Simulation summary

formula, space group, method, result
MgY₂Sc intermetallic, P4/mmm, PET-MAD-S 1.6 (machine-learned potential), cell volume V (Z = 1) 114.5 Å³
NiSeS, Imma, r2SCAN+rVV10, cell volume V (Z = 8) 436.8 Å³; volume per atom 18.20 Å³
CsCl-type MnNi, -, CHGNet 0.3.0 (machine-learned potential), cell volume V 24.79 Å³; number of formula units Z 1
ScIrSi3, I4mm, PET-OMat-S (machine-learned potential), cell volume V (Z = 2) 164.4 Å³
NbZr2N, Immm, PBEsol, cell volume V 133.8 Å³; number of atoms in the cell 8
calcium indium telluride CaIn₂Te₄, Cccm, r2SCAN, cell volume V 976.6 Å³; number of formula units Z 4
cesium rubidium oxide Cs₃RbO₂, P4̄m2, HSE06, cell volume V 178.9 Å³; number of formula units Z 1
MnI₂F, P1̄, r2SCAN+U+rVV10, cell volume V (Z = 2) 245.5 Å³
rubidium gold bromide Rb₃AuBr₂, Immm, HSE06, cell volume V (12 atoms) 521.3 Å³
CsTmZnTe3, Cmcm, MS2, cell volume V (24 atoms) 853.9 Å³; volume per atom 35.58 Å³
Sc2TiAlN, P4/mmm, r2SCAN, cell volume V 80.10 Å³; number of atoms in the cell 5; volume per atom 16.02 Å³
thallium selenide Tl₂Se₅, C2/m, r2SCAN, cell volume V 401.7 Å³; number of atoms in the cell 14; volume per atom 28.69 Å³
Cd₄SnSiO₈, F4̄3m, SevenNet-l3i5 (machine-learned potential), cell volume V 751.1 Å³; number of formula units Z 4
SiGa, I-4m2, PW91, cell volume V 70.04 Å³; number of atoms in the cell 4
SnGeSi₆, P4̄2m, PET-OMAD-S (machine-learned potential), cell volume V (8 atoms) 175.0 Å³; volume per atom 21.88 Å³
Cd₄SeTe₃, P3m1, PBE, cell volume V 277.0 Å³; number of formula units Z 1
copper oxide Cu₂O, Pn3̄m, PET-MAD-S 1.6 (machine-learned potential), cell volume V 76.32 Å³; number of formula units Z 2
InGaO3, R-3c, MACE-MPA-0+D3(BJ) (machine-learned potential), "cell volume V (hexagonal axes, 30 atoms) 329.1 Å³"
Pt, R3̄m, PET-OMat-S (machine-learned potential), cell volume V (hexagonal axes) 141.1 Å³; number of atoms in the cell 9; volume per atom 15.68 Å³
Ba2PbTiO6, Pmm2, PET-OMAD-S (machine-learned potential), cell volume V 143.8 Å³; number of atoms in the cell 10
cesium nickel arsenide Cs₂NiAs₂, Cmcm, r2SCAN+rVV10, cell volume V (Z = 4) 623.8 Å³
V₄Cr₅ intermetallic, C2/m, PBEsol, cell volume V (18 atoms) 212.8 Å³
LaCo₃Sn₇ intermetallic, R3̄c, PBE, "cell volume V (hexagonal axes, Z = 6) 1383 Å³; volume per atom 20.96 Å³"
WRh₃ intermetallic, P6₃/mmc, PBEsol, cell volume V (Z = 2) 110.9 Å³; volume per atom 13.86 Å³